crystal  symmetry  method  remark  mixing energy relative to SnHg3S4 and SnCd3S4 in the I-42m structure [meV atom⁻¹]
tetragonal SnCdHg2S4  I-4  r²SCAN  doubtful: the cell and its end members may not have kept one structure  1.594